DFT results

With PBEsol, we obtain for ordered Ta0.5Nb0.5N (P-3m1) an E_f of -1.2 eV atom⁻¹.
Calculations on CaLa2TiO6 (R3) with MACE-MPA-0+D3(BJ) (machine-learned potential) yield an E_f of -3.5 eV atom⁻¹.